Calculated properties

According to HSE06 + spin-orbit coupling, mobile electrons in luzonite Ga3AlAs4 [P-43m] has a Seebeck coefficient at 900 K (doping 1e+18 per cm³) of -531 μV/K, a Seebeck coefficient at 900 K (doping 1e+19 per cm³) of -345 μV/K and a Seebeck coefficient at 900 K (doping 1e+20 per cm³) of -198 μV/K.
According to r²SCAN + spin-orbit coupling, orthorhombic At1 Cl3 Cs4 [Cmmm] has a valence spin splitting of 0.00 meV, a valence spin splitting coefficient α of 0.00 eV Å, a conduction spin splitting of 0.00 meV and a conduction spin splitting coefficient α of 0.00 eV Å.
According to HSE06+BSE, rhombohedral F6 Rb3 Sb1 [R3] (-2% isotropic strain within the (0001) plane) has a binding energy of the lowest direct exciton of 1.844 eV, an energy of the lowest bright exciton of 3.775 eV and a refractive index at 589 nm with excitons of 1.658.
At the DFT (r2SCAN) level, inverse spinel Mg2SnO4 [Imma] shows a highest polar longitudinal frequency of 724 cm-1.
According to hybrid DFT (HSE06), tetragonal Ag1 Ba1 F1 Se1 [P4/nmm] has a lattice constant a of 4.363 Å, a lattice constant c of 9.518 Å, a density of 6.291 g/cm³, a mean distance to the nearest neighbour of 2.714 Å and a shortest distance between two atoms of 2.652 Å.
According to r²SCAN+rVV10, rhombohedral Se8 Ta1 Ti3 [R-3m] has a resistivity times mean free path along worst axis of 137 ×10⁻¹⁶ Ω m².
At the r²SCAN + spin-orbit coupling level, mobile electrons in triclinic Ca4 N4 Ti1 [P-1] shows a Seebeck coefficient at 300 K (doping 1e+18 per cm³) of -423 μV/K, a Seebeck coefficient at 300 K (doping 1e+19 per cm³) of -231 μV/K, a Seebeck coefficient at 300 K (doping 1e+20 per cm³) of -81 μV/K and a Seebeck coefficient at 300 K (doping 1e+21 per cm³) of -35 μV/K.
According to DFT (r2SCAN), monoclinic Hg1 Na1 Se1 [C2/m] ([001] axis strained by +2%, remaining dimensions unchanged) has a calculated band gap of 1.6 eV.
According to PBEsol+D3(BJ), cubic Bi1 Cu3 S4 [P-43m] has a calculated band gap of 0.0 eV.
According to hybrid DFT (HSE06), trigonal Ba3 O9 Sr1 Ta2(01-11) surface [P-3m1] (outermost layer Ba, subsurface O, from the bulk band edges) has a surface electron affinity of -0.2 eV.
According to hybrid DFT (HSE06), tetragonal As2 Fe4 Y1(100) surface [P42/mnm] (thickness t = 3.6 Å) has a net magnetic moment of 1.6 μB per atom.
According to DFT (r2SCAN), orthorhombic Ba1 Fe1 N3 [Cmcm] has a Neel temperature of 1220 K, a mean field temperature of 2270 K, a Curie Weiss temperature of -614 K, a magnon bandwidth of 669 meV, a fastest magnon speed of 190 km/s and a slowest magnon speed of 28 km/s.